HSE06 run on (10-11) trigonal MnMgCaF6 surface (P-31c, no. 163), terminated by F (out of MgF) over F, Mn and MgF, from the bulk band edges finished: surface electron affinity = 1.61 eV
r2SCAN run on Cu2Au5Si (Cmcm) finished: imaginary part of the interband dielectric function at 3 eV = 9.8, imaginary part of the interband dielectric function at 5 eV = 5.3